Calculated properties

According to r2SCAN shifted to the HSE06 gap, Ba₇Ag(BO₃)₆ (space group P1̄, no. 2) has a zero-frequency electronic refractive index of 3.21, a high-frequency dielectric constant of 10.3, a refractive index n (λ = 589 nm) of 1.99, a long-wavelength birefringence of 1.921, a Δn(589 nm) of 0.955 and a threshold energy for direct absorption of 1 per micrometer of 0.38 eV.
At the r2SCAN shifted to the HSE06 gap level, RbFeNbS₃ (space group P2₁/m, no. 11) shows a zero-frequency electronic refractive index of 3.37, a high-frequency dielectric constant of 11.4, a refractive index n (λ = 589 nm) of 2.87, a long-wavelength birefringence of 1.356, a Δn(589 nm) of 0.168 and a threshold energy for direct absorption of 1 per micrometer of 0.77 eV.
At the r2SCAN shifted to the HSE06 gap level, ordered Hg₀.₅Zn₀.₅S (space group P4̄m2, no. 115) shows a zero-frequency electronic refractive index of 2.55, a high-frequency dielectric constant of 6.51, a refractive index n (λ = 589 nm) of 2.78, a long-wavelength birefringence of 0.040, a Δn(589 nm) of 0.182 and a threshold energy for direct absorption of 1 per micrometer of 1.57 eV.
At the r2SCAN+rVV10 shifted to the HSE06 gap level, ordered AgI₀.₂₅Br₀.₇₅ (space group I4̄2m, no. 121) shows a zero-frequency electronic refractive index of 2.03, a high-frequency dielectric constant of 4.11, a refractive index n (λ = 589 nm) of 2.15, a long-wavelength birefringence of 0.004, a Δn(589 nm) of 0.004 and a threshold energy for direct absorption of 1 per micrometer of 2.41 eV.
According to r2SCAN+rVV10 shifted to the HSE06 gap, C₁₅H₁₃ClNO₂PSe (space group P1̄, no. 2) has a zero-frequency electronic refractive index of 1.82, a high-frequency dielectric constant of 3.31, a refractive index n (λ = 589 nm) of 1.87, a long-wavelength birefringence of 0.133, a Δn(589 nm) of 0.149 and an Abbe number (ν_d) of 20.
According to r2SCAN+U shifted to the HSE06 gap, Ba₃Fe₂MoO₉ (space group P3̄m1, no. 164) has a zero-frequency electronic refractive index of 2.30, a high-frequency dielectric constant of 5.28, a refractive index n (λ = 589 nm) of 2.41, a long-wavelength birefringence of 0.023, a Δn(589 nm) of 0.028 and an Abbe number (ν_d) of 14.
At the r2SCAN+rVV10 shifted to the HSE06 gap level, AuGaSe₂ (space group Cc, no. 9) shows a zero-frequency electronic refractive index of 2.88, a high-frequency dielectric constant of 8.28, a refractive index n (λ = 589 nm) of 3.21, a long-wavelength birefringence of 0.199, a Δn(589 nm) of 0.174 and a threshold energy for direct absorption of 1 per micrometer of 2.46 eV.
At the r2SCAN+rVV10 shifted to the HSE06 gap level, indium selenide iodide (space group P3m1, no. 156) shows a zero-frequency electronic refractive index of 2.60, a high-frequency dielectric constant of 6.74, a refractive index n (λ = 589 nm) of 2.86, a long-wavelength birefringence of 0.071, a Δn(589 nm) of 0.047 and a threshold energy for direct absorption of 1 per micrometer of 2.55 eV.
At the r2SCAN+rVV10 shifted to the HSE06 gap level, C12H9BrN2O2S (space group P-1) shows a zero-frequency electronic refractive index of 1.87, a high-frequency dielectric constant of 3.51, a refractive index n (λ = 589 nm) of 1.95, a long-wavelength birefringence of 0.535, a Δn(589 nm) of 0.647 and an Abbe number (ν_d) of 14.
At the r2SCAN+rVV10 shifted to the HSE06 gap level, CsPaSe2Cl (space group P21/m) shows a zero-frequency electronic refractive index of 2.02, a high-frequency dielectric constant of 4.10, a refractive index n (λ = 589 nm) of 2.12, a long-wavelength birefringence of 0.215, a Δn(589 nm) of 0.267 and a threshold energy for direct absorption of 1 per micrometer of 2.43 eV.
At the r2SCAN+rVV10 shifted to the HSE06 gap level, Na₃TmCl₆ (space group R3̄, no. 148) shows a zero-frequency electronic refractive index of 1.64, a high-frequency dielectric constant of 2.70, a refractive index n (λ = 589 nm) of 1.67, a long-wavelength birefringence of 0.011, a Δn(589 nm) of 0.012 and an Abbe number (ν_d) of 43.
At the r2SCAN shifted to the HSE06 gap level, Na₃Ca₂US₆ (space group C2/m, no. 12) shows a zero-frequency electronic refractive index of 2.12, a high-frequency dielectric constant of 4.50, a refractive index n (λ = 589 nm) of 2.21, a long-wavelength birefringence of 0.071, a Δn(589 nm) of 0.085 and an Abbe number (ν_d) of 16.
At the r2SCAN+rVV10 shifted to the HSE06 gap level, NaIn2NpBr6 (space group R3) shows a zero-frequency electronic refractive index of 1.90, a high-frequency dielectric constant of 3.61, a refractive index n (λ = 589 nm) of 1.95, a long-wavelength birefringence of 0.008, a Δn(589 nm) of 0.006 and an Abbe number (ν_d) of 25.
At the r2SCAN+rVV10 shifted to the HSE06 gap level, C₁₁H₁₅BF₂ (space group P1̄, no. 2) shows a zero-frequency electronic refractive index of 1.71, a high-frequency dielectric constant of 2.94, a refractive index n (λ = 589 nm) of 1.75, a long-wavelength birefringence of 0.257, a Δn(589 nm) of 0.297 and an Abbe number (ν_d) of 25.
At the r2SCAN shifted to the HSE06 gap level, TlCuMnSe₂ (space group I4̄m2, no. 119) shows a zero-frequency electronic refractive index of 2.93, a high-frequency dielectric constant of 8.60, a refractive index n (λ = 589 nm) of 3.54, a long-wavelength birefringence of 0.074, a Δn(589 nm) of 0.145 and a threshold energy for direct absorption of 1 per micrometer of 2.04 eV.
According to r2SCAN+rVV10 shifted to the HSE06 gap, SrTe₃S₆ (space group Cmc2₁, no. 36) has a zero-frequency electronic refractive index of 3.36, a high-frequency dielectric constant of 11.3, a refractive index n (λ = 589 nm) of 4.34, a long-wavelength birefringence of 0.590, a Δn(589 nm) of 1.256 and a threshold energy for direct absorption of 1 per micrometer of 1.48 eV.
At the r2SCAN shifted to the HSE06 gap level, CsHoW₂O₈ (space group P3̄m1, no. 164) shows a zero-frequency electronic refractive index of 1.71, a high-frequency dielectric constant of 2.91, a refractive index n (λ = 589 nm) of 1.73, a long-wavelength birefringence of 0.036, a Δn(589 nm) of 0.038 and an Abbe number (ν_d) of 40.
According to r2SCAN+U+rVV10 shifted to the HSE06 gap, K₄VCl₆ (space group P4/mnc, no. 128) has a zero-frequency electronic refractive index of 1.64, a high-frequency dielectric constant of 2.68, a refractive index n (λ = 589 nm) of 1.66, a long-wavelength birefringence of 0.006, a Δn(589 nm) of 0.006 and an Abbe number (ν_d) of 47.
At the r2SCAN+U+rVV10 shifted to the HSE06 gap level, K₂CdFeCl₆ (space group P1̄, no. 2) shows a zero-frequency electronic refractive index of 1.79, a high-frequency dielectric constant of 3.19, a refractive index n (λ = 589 nm) of 1.82, a long-wavelength birefringence of 0.011, a Δn(589 nm) of 0.013 and an Abbe number (ν_d) of 30.
According to r2SCAN+rVV10 shifted to the HSE06 gap, CrSCl (space group Pmmn) has a zero-frequency electronic refractive index of 2.61, a high-frequency dielectric constant of 6.81, a refractive index n (λ = 589 nm) of 3.24, a long-wavelength birefringence of 0.647, a Δn(589 nm) of 1.820 and a threshold energy for direct absorption of 1 per micrometer of 1.88 eV.
According to r2SCAN+rVV10 shifted to the HSE06 gap, C₁₄H₂₀O₂S (space group P1, no. 1) has a zero-frequency electronic refractive index of 1.69, a high-frequency dielectric constant of 2.84, a refractive index n (λ = 589 nm) of 1.72, a long-wavelength birefringence of 0.180, a Δn(589 nm) of 0.204 and an Abbe number (ν_d) of 32.
According to r2SCAN+rVV10 shifted to the HSE06 gap, ZnInSbF₆ (space group P3, no. 143) has a zero-frequency electronic refractive index of 1.79, a high-frequency dielectric constant of 3.19, a refractive index n (λ = 589 nm) of 1.84, a long-wavelength birefringence of 0.066, a Δn(589 nm) of 0.078 and an Abbe number (ν_d) of 17.
At the r2SCAN shifted to the HSE06 gap level, PbCuScSeS₂ (space group Cmcm, no. 63) shows a zero-frequency electronic refractive index of 3.06, a high-frequency dielectric constant of 9.39, a refractive index n (λ = 589 nm) of 3.55, a long-wavelength birefringence of 0.095, a Δn(589 nm) of 0.186 and a threshold energy for direct absorption of 1 per micrometer of 2.16 eV.
At the r2SCAN+rVV10 shifted to the HSE06 gap level, C₃H₃CuN₂ (space group P2₁/c, no. 14) shows a zero-frequency electronic refractive index of 1.76, a high-frequency dielectric constant of 3.10, a refractive index n (λ = 589 nm) of 1.81, a long-wavelength birefringence of 0.196, a Δn(589 nm) of 0.201 and an Abbe number (ν_d) of 20.